First-principles data

When a (10-10)-oriented surface of NiAs-type nickel monoantimonide (top layer Sb, then 2 Ni) is calculated with r2SCAN, the azimuthally averaged tensile surface stress is 0.6 N/m.
When tetragonal lanthanum nickel ruthenium boride LaNiRuB2 (I-4m2, No. 119) is calculated with r2SCAN (remark: metallic, and in good metals electrons carry most of the heat), the Pugh's ratio B/G is 1.74, the vl is 5.65 km/s, the speed of sound (transverse waves) is 3.22 km/s, the average sound velocity is 3.58 km/s, the Debye characteristic temperature is 438 K and the κph,min is 1.1 W/mK.
We ran PBEsol on trigonal tricalcium dinitride (Ca3N2) (P-3m1, No. 164) ((10-10) plane strained biaxially by -1.2%) and found that its wavenumber of the lowest-lying optical phonon at the Brillouin zone centre (negative if imaginary) is 116.5 cm⁻¹.
We ran r²SCAN+rVV10 on Y6Si2SbTe3 (C2/m) and found that its B0 is 66 GPa.
When Cd3ZnO4 (Pmn21) is calculated with HSE06 with spin–orbit coupling, the intrinsic carrier density at 900 K is 2e+16 cm⁻³.
We ran r2SCAN on cubic iron gallium silicide Fe2GaSi (Pm-3m, No. 221) and found that its Drude plasma frequency is 4.79 eV, its Fermi velocity vF (rms) is 3.71 ×10⁵ m/s, its interconnect figure of merit ρλ is 9.40 ×10⁻¹⁶ Ω m² and its transport spin polarization Pt is 5 %.
When Fe2P-type Pd2Si (11-21) deposited on tetragonal FePt (101) is calculated with r²SCAN+rVV10, the work of separation is 3.34 J/m2, the shortest nearest-neighbor distance across the interface is 2.34 Å and the contact potential difference Φ(Pd2Si) − Φ(FePt) is 0.28 eV.
When monoclinic Ba3Ge2P4 (P21/c, No. 14) is calculated with a learned potential, harmonic, on a structure that the potential relaxed and DFT didn't, the lowest Γ-point optical phonon frequency from a machine-learned potential (negative if imaginary) is 38 cm⁻¹, the MLIP highest zone-center phonon frequency without the non-analytical correction is 338 cm⁻¹, the lowest phonon frequency at cell-doubling wavevectors from a machine-learning potential (negative if imaginary) is 20 cm⁻¹, the largest imaginary phonon frequency from a machine-learning potential (given as negative, 0 if none) is 0 cm⁻¹, the maximum phonon frequency (machine-learning potential) is 362 cm⁻¹ and the average vibrational frequency calculated with a machine-learned force field is 174 cm⁻¹.
We ran optB86b-vdW on Ti2AlC MAX phase and found that its formation enthalpy is -0.8 eV/atom.
When rhombohedral ZnH3CPO4 (R-3, No. 148) is calculated with r2SCAN, the magnetic moment per atom is 0.0 μB/atom.
We ran r²SCAN's bands fitted to HSE06's (with spin-orbit coupling) on Ac2BiO2 (Cmce) (temperature: 300, bands: hse06, doping: 20) and found that its Eg used (HSE06+SOC, < 0 for band overlap) is 0.31 eV.
We ran r2SCAN on YZr2Zn9 (R-3m) and found that its Y 4d contribution to N(EF) in states per eV per Y atom is 0.81, its Zr 4d contribution to N(EF) in states per eV per Zr atom is 1.14 and its Zn 3d contribution to N(EF) in states per eV per Zn atom is 0.012.
We ran r2SCAN on tetragonal Zr2Ru intermetallic (I4/mmm, No. 139) and found that its worst-axis resistivity scaling figure of merit ρ0 × λ is 20.6 ×10⁻¹⁶ Ω m².
When cubic Y4IrAl intermetallic (F-43m, No. 216) is calculated with r2SCAN, the ε2 at 0.5 eV excluding the intraband (Drude) term is 87, the ε2 at 0.75 eV excluding the intraband (Drude) term is 47, the ε2 at 1 eV excluding the intraband (Drude) term is 41, the ε2 at 1.25 eV excluding the intraband (Drude) term is 32, the ε2 at 1.5 eV excluding the intraband (Drude) term is 21 and the ε2 at 2 eV excluding the intraband (Drude) term is 16.
When monoclinic barium niobium molybdenum oxide Ba3Nb2Mo2O12 (C2/c, No. 15) is calculated with r2SCAN, the atomic volume is 14 A^3/atom.
When rhenium replacing vanadium in cubic hafnium vanadate (Pa-3, No. 205) (substitution level 1/8) is calculated with HSE06, the calculated largest energy gap near the Fermi level is 2.699 eV, the calculated ε(lowest unoccupied) − ε(highest occupied) is 1.245 eV, the net μ_spin per cell is 2 μ_B and the largest single-site spin moment (m_max) is 0.794 μ_B.
We ran r2SCAN on RaSrSTe (R3m) (+1% uniaxial strain along [0001]) (remark: without LO-TO splitting) and found that its highest phonon wavenumber at q = 0 (without LO–TO splitting) is 178 cm⁻¹.
When tetragonal LaRu2GeSi (I4mm, No. 107) is calculated with PBEsol, the DOS within ~0.2 eV of EF is 0.449 states/eV per atom.
When monoclinic barium magnesium bismuth antimonide Ba3Mg2Bi2Sb2 (C2/m, No. 12) is calculated with r²SCAN+rVV10, the ε′(633 nm) is 16 and the imaginary part of the dielectric function at 633 nm is 6.6.
We ran HSE06 on molybdenum replacing gallium in beta-gallium sesquioxide and found that its E(3+/2+) - E_VBM is 1.36 eV, its E_CBM - E(3+/2+) is 2.83 eV, its E(2+/1+) - E_VBM is 2.06 eV, its E_CBM - E(2+/1+) is 2.12 eV, its E(1+/0) - E_VBM is 3.14 eV and its E_CBM - E(1+/0) is 1.04 eV.
We ran r²SCAN+U on RaNi4O8 (R-3m) and found that its per-atom electron population of the occupied Ni(3d) states is 8.0, its mean energy of the filled nickel 3d states measured from the valence band edge is -4.17 eV, its per-atom electron population of the occupied O(2p) states is 4.9 and its mean energy of the filled oxygen 2p states measured from the valence band edge is -3.85 eV.
When orthorhombic indium gallium nitride InGa4N5 (Imm2, No. 44) is calculated with PET-OMat-S (machine-learned potential), the atomic volume is 13 A^3/atom.
We ran r2SCAN on tetragonal Ba2CaPt4Ga3 intermetallic (P-4m2, No. 115) and found that its Ba 5d contribution to N(EF) in states per eV per Ba atom is 0.51, its Ca 3d contribution to N(EF) in states per eV per Ca atom is 0.28, its Pt 5d contribution to N(EF) in states per eV per Pt atom is 0.29, its Ga 4s contribution to N(EF) in states per eV per Ga atom is 0.077 and its Ga 4p contribution to N(EF) in states per eV per Ga atom is 0.55.
When rhombohedral calcium monoaluminate (CaAl2O4) (R-3m, No. 166) is calculated with HSE06, the calculated Eg (direct) is 4.13 eV.